DFT results

* Ba3ZnCd2 [P-3m1]: LDA formation energy per atom -0.25 eV/atom
* Sb2Se2S [R-3m]: r²SCAN formation energy per atom -0.26 eV/atom